First-principles data

[revTPSS] cubic BaTiO₃ (Pm-3m): unit cell volume = 64.79 Å³, number of atoms in the cell = 5
[r²SCAN] TaNiB (Cmcm): unit cell volume = 132.1 Å³, number of atoms in the cell = 12